Within the study of a defect (r2SCAN+rVV10, along one configuration coordinate), Fe(Ni) in O1-NiO2 is found to have a width of the defect's emission band at half its height, at 300 K of 0.14 eV.